Q: What does r2SCAN+rVV10 give for amorphous Ge28Se72 (remark: a learned potential made the glass)?
A: The vibrational entropy at 300 K is 4.81 k_B per atom and the zero-point energy is 28.5 meV/atom.

Task: estimate the r2SCAN meta-GGA result for amorphous W49Ni30N21 (remark: a learned potential made the glass).
Answer: vibrational entropy at 300 K 3.56 k_B per atom and zero-point energy 44.2 meV/atom

Q: What does r2SCAN+rVV10 give for amorphous Ga30In10Te60 (remark: a learned potential made the glass)?
A: The vibrational entropy at 300 K is 5.41 k_B per atom and the zero-point energy is 21.3 meV/atom.

Q: What does r2SCAN+rVV10 give for amorphous 87SiO<sub>2</sub>–7.3Al<sub>2</sub>O<sub>3</sub>–5.6La<sub>2</sub>O<sub>3</sub> (mol%) (remark: a learned potential made the glass; the cells have voids)?
A: The vibrational entropy at 300 K is 1.82 k_B per atom and the zero-point energy is 98.6 meV/atom.